With r2SCAN meta-GGA, we obtain for the (101) surface of SmPtSn (Pnma) (ending in Sm2Pt over Sn) a tensile surface stress τ averaged over in-plane directions of 0.1 N/m. Calculations on the (100) surface plane of CoPt₈ (I4/mmm) (outermost layer 3 Pt, subsurface CoPt₂) with r2SCAN meta-GGA yield a tensile surface stress τ averaged over in-plane directions of 3.0 N/m. With r2SCAN meta-GGA, we obtain for the (111) surface plane of B2 HoCd (outermost layer a half layer of Cd, subsurface Ho) a tensile surface stress τ averaged over in-plane directions of 1.1 N/m. With r²SCAN+rVV10, we obtain for the (010) surface of C2H10CdCl4N2 (P21/c) (ending in HCl over H) a tensile surface stress τ averaged over in-plane directions of 0.2 N/m. With r2SCAN meta-GGA, we obtain for the (001) surface plane of RbSbBrF₃ (P1̄) (outermost layer Br, subsurface Sb) a tensile surface stress τ averaged over in-plane directions of 0.1 N/m. With r2SCAN meta-GGA, we obtain for the (100) surface plane of Ti₆Mn₅Pt (Immm) (outermost layer Ti₆Mn₅Pt, subsurface Ti₆Mn₅Pt) a tensile surface stress τ averaged over in-plane directions of -1.4 N/m. Calculations on the (013) surface plane of Ta₃Mo₅ (Immm) (outermost layer a half layer of Ta, subsurface Ta and Mo) with r2SCAN meta-GGA yield a tensile surface stress τ averaged over in-plane directions of 2.1 N/m. Calculations on the (10-2) surface of CoInTiS3 (P21/m) (ending in S (out of TiS) over Ti (out of TiS) and InS) with r2SCAN meta-GGA yield a tensile surface stress τ averaged over in-plane directions of 0.3 N/m. With r2SCAN meta-GGA, we obtain for the (101̄2) surface plane of EuZnSi (P6₃/mmc) (outermost layer ZnSi, subsurface 2 Eu) a tensile surface stress τ averaged over in-plane directions of 0.3 N/m. With r2SCAN meta-GGA, we obtain for the (001) surface plane of Mg₂Zn₃SeS₄ (I4̄m2) (outermost layer a half layer of Zn, subsurface S, Zn, S and Mg) a tensile surface stress τ averaged over in-plane directions of -0.5 N/m. With r2SCAN meta-GGA, we obtain for the (101) surface plane of Ti₂CrPt (P4/mmm) (outermost layer a half layer of Cr, subsurface Ti) a tensile surface stress τ averaged over in-plane directions of 1.5 N/m. Calculations on the (101) surface plane of SrAg (Pnma) (outermost layer Ag, subsurface 3 Sr) with r2SCAN meta-GGA yield a tensile surface stress τ averaged over in-plane directions of 0.4 N/m. Calculations on the (100) surface plane of LaCoZn₂ (Cmcm) (outermost layer LaCoZn₂, subsurface LaCoZn₂) with r2SCAN meta-GGA yield a tensile surface stress τ averaged over in-plane directions of 0.6 N/m. With r2SCAN meta-GGA, we obtain for the (101̄1) surface plane of Ti₂N₂S (P6₃/mmc) (outermost layer N, subsurface TiNS) a tensile surface stress τ averaged over in-plane directions of 0.5 N/m. Calculations on the (110) surface plane of CaAu (Cmcm) (outermost layer Ca, subsurface Au) with r2SCAN meta-GGA yield a tensile surface stress τ averaged over in-plane directions of 0.8 N/m. With r2SCAN meta-GGA, we obtain for the (111) surface plane of cubic spinel germanium(IV) nitride (outermost layer a half layer of Ge, subsurface Ge and 4 N) a tensile surface stress τ averaged over in-plane directions of -1.9 N/m.